| Formula | Space group | Method | Result |
|---|---|---|---|
| rhombohedral ScTa2Fe9 | R-3m, No. 166 | r2SCAN + spin-orbit coupling | orbital moment μ_L of Sc for spins parallel to the c axis -0.002 μ_B; orbital moment μ_L of Ta for spins parallel to the c axis -0.042 μ_B; orbital magnetic moment of scandium with spins along the a axis -0.003 μ_B |
| orthorhombic TaMnCo | Imma, No. 74 | r2SCAN + spin-orbit coupling | Ta orbital moment for magnetization along the b axis -0.036 μ_B; Co orbital moment for magnetization along the b axis 0.108 μ_B |
| cubic Fe2MoAl | Fm-3m, No. 225 | r2SCAN + spin-orbit coupling | orbital magnetic moment of iron with spins along the a axis 0.048 μ_B |
| hexagonal CrMnGaC | P63mc, No. 186 | r2SCAN + spin-orbit coupling | orbital moment μ_L of Cr for spins parallel to the c axis -0.018 μ_B; orbital magnetic moment of chromium with spins along the a axis -0.010 μ_B |
| rhombohedral Hf2V3Cr | R-3m, No. 166 | r2SCAN + spin-orbit coupling | orbital moment μ_L of Hf for spins parallel to the c axis -0.006 μ_B; orbital moment μ_L of V for spins parallel to the c axis -0.033 μ_B; orbital moment μ_L of Cr for spins parallel to the c axis -0.075 μ_B; orbital magnetic moment of hafnium with spins along the a axis 0.006 μ_B; orbital magnetic moment of vanadium with spins along the a axis -0.052 μ_B; orbital magnetic moment of chromium with spins along the a axis -0.031 μ_B |
| hexagonal MnRuIr6 | P-6m2, No. 187 | r2SCAN + spin-orbit coupling | orbital moment μ_L of Mn for spins parallel to the c axis 0.088 μ_B; orbital moment μ_L of Ru for spins parallel to the c axis -0.001 μ_B; Mn orbital moment for magnetization along [210] 0.078 μ_B; Ru orbital moment for magnetization along [210] 0.009 μ_B |
| rhombohedral CrWF6 | R-3, No. 148 | r2SCAN + spin-orbit coupling | orbital moment μ_L of Cr for spins parallel to the c axis -0.016 μ_B; orbital moment μ_L of W for spins parallel to the c axis -0.258 μ_B; orbital moment μ_L of F for spins parallel to the c axis 0.004 μ_B; orbital magnetic moment of chromium with spins along the a axis -0.014 μ_B; orbital magnetic moment of tungsten with spins along the a axis -0.268 μ_B; orbital magnetic moment of fluorine with spins along the a axis 0.004 μ_B |
| monoclinic Zr2CoCuZn | P21/m, No. 11 | r2SCAN + spin-orbit coupling | Co orbital moment for magnetization along the b axis 0.041 μ_B |
| orthorhombic NiPd5Au2 | Pbam, No. 55 | r2SCAN + spin-orbit coupling | Ni orbital moment for magnetization along the b axis 0.070 μ_B; Au orbital moment for magnetization along the b axis 0.011 μ_B; orbital moment μ_L of Ni for spins parallel to the c axis 0.066 μ_B; orbital moment μ_L of Au for spins parallel to the c axis 0.013 μ_B |
| Hg2Ru2O7 pyrochlore | - | r2SCAN + spin-orbit coupling | orbital moment μ_L of Hg for spins parallel to the c axis 0.004 μ_B; Hg orbital moment for magnetization along [110] 0.002 μ_B |
| orthorhombic SrMg2VF8 | Cmmm, No. 65 | r2SCAN + spin-orbit coupling | orbital moment μ_L of V for spins parallel to the c axis -0.029 μ_B; V orbital moment for magnetization along the b axis -0.024 μ_B |
| tetragonal Ti2VPd9 | P4/mmm, No. 123 | r2SCAN + spin-orbit coupling | orbital moment μ_L of Ti for spins parallel to the c axis 0.003 μ_B; orbital magnetic moment of titanium with spins along the a axis 0.003 μ_B; orbital magnetic moment of vanadium with spins along the a axis -0.022 μ_B |
| monoclinic FeIr2Cu | C2/m, No. 12 | r2SCAN + spin-orbit coupling | Fe orbital moment for magnetization along the b axis 0.080 μ_B |
| Fe2NiGa | P4/mmm | r2SCAN + spin-orbit coupling | orbital moment μ_L of Ni for spins parallel to the c axis 0.020 μ_B; orbital magnetic moment of nickel with spins along the a axis 0.034 μ_B |
| trigonal AgZnF6 | P-31c, No. 163 | r2SCAN + spin-orbit coupling | orbital magnetic moment of silver with spins along [1 0 −0.56] 0.036 μ_B; orbital magnetic moment of zinc with spins along [1 0 −0.56] 0.000 μ_B; Ag orbital moment for magnetization along [120] 0.042 μ_B; Zn orbital moment for magnetization along [120] 0.002 μ_B |
| tetragonal CuMnSe2 | P-4m2, No. 115 | r2SCAN + spin-orbit coupling | orbital moment μ_L of Cu for spins parallel to the c axis 0.015 μ_B; orbital magnetic moment of copper with spins along the a axis 0.016 μ_B |